With r²SCAN+rVV10, we obtain for KNaSbAsF10 (P-1) a unit cell volume (Z = 2) of 429.8 Å³ and a volume per atom of 15.35 Å³.

Calculations on In3Se3S (R-3m) with PBEsol yield a unit cell volume (hexagonal axes) of 1105 Å³ and a number of formula units Z of 6.

With PBEsol, we obtain for MgNi2Cu3 (R-3m) a unit cell volume (hexagonal axes) of 422.7 Å³, a number of formula units Z of 6 and a volume per atom of 11.74 Å³.

With LDA, we obtain for Al5InSb4As2 (Cm) a unit cell volume of 648.9 Å³ and a number of atoms in the cell of 24.

With r²SCAN+D4, we obtain for cadmium dihydroxide (Pmn2_1) a unit cell volume of 97.00 Å³, a number of formula units Z of 2 and a volume per atom of 9.700 Å³.

Calculations on TaVS5 (Amm2) with PBEsol yield a unit cell volume of 324.5 Å³ and a number of formula units Z of 2.

Calculations on α-NiS (P63/mmc) with revPBE yield a unit cell volume of 54.54 Å³ and a number of atoms in the cell of 4.

With PET-OMAD-S (machine-learned potential), we obtain for Cs2NaScI6 (Fm-3m) a unit cell volume of 1663 Å³ and a number of formula units Z of 4.

Calculations on BiAlSe3 (R3m) with HSE06+D3(BJ) yield a unit cell volume (hexagonal axes) of 351.7 Å³ and a number of atoms in the cell of 15.

With r²SCAN, we obtain for Y6MnSn2 (P-62m) a unit cell volume (Z = 1) of 257.8 Å³ and a volume per atom of 28.64 Å³.

Calculations on InCdBiBr4Cl2 (C2) with rev-vdW-DF2 yield a unit cell volume of 620.1 Å³, a number of formula units Z of 2 and a volume per atom of 34.45 Å³.

With GFN1-xTB (tight binding), we obtain for In4NAs3 (R3m) a unit cell volume (hexagonal axes) of 591.5 Å³, a number of formula units Z of 3 and a volume per atom of 24.65 Å³.

Calculations on cubic barium metastannate (Pm-3m) with PBE yield a unit cell volume of 72.80 Å³ and a number of atoms in the cell of 5.

With HSE06, we obtain for Ac2Si2S7 (P4_12_12) a unit cell volume (44 atoms) of 1166 Å³.

With LDA, we obtain for YRu2Si2 (I4/mmm) a unit cell volume (Z = 2) of 159.2 Å³.

With r²SCAN, we obtain for FeRu3Si4 (P4/mmm) a unit cell volume of 94.88 Å³ and a number of atoms in the cell of 8.